DFT results

Calculations on HfZrO4 (space group C2/c) with MACE-MPA-0 (machine-learned potential) yield a cell volume of 554.0 Å³, a number of atoms in the cell of 48 and a volume per atom of 11.54 Å³.
With MACE-MPA-0 (machine-learned potential), we obtain for MgZn3Te4 (space group Cm) a volume of the conventional unit cell of 498.0 Å³ and a number of formula units Z of 2.
With r2SCAN+rVV10, we obtain for BaBi2O6 (space group P-31m) a cell volume (Z = 1) of 154.9 Å³ and a volume per atom of 17.21 Å³.
Calculations on ordered Hf0.5Zr0.5V2N3 (space group C2/m) with PW91 yield a volume of the unit cell (24 atoms) of 241.5 Å³.